DFT results

Compound; Symmetry; Functional; Bulk modulus [GPa]
RuTi6Si2; P-62m; r2SCAN; 145
VRh2Pt6; C2/m; r2SCAN; 253
Ti4Rh3; R-3; r2SCAN; 190
Nb8Rh; I4/mmm; r2SCAN; 192
PdMgBa6; Amm2; r2SCAN; 10
C3H6AuIN2S; P21/c; r2SCAN+rVV10; 15
HfSbS; C2/m; r2SCAN; 41
AuSrBaSi3; Fmmm; r2SCAN; 65
Y3O2; P63/mmc; PBEsol; 74
AlPSiS; P3m1; HSE06+D3; 33
PrOBr; P4/nmm; r2SCAN; 34
In4RaSe7; C2/c; r2SCAN; 22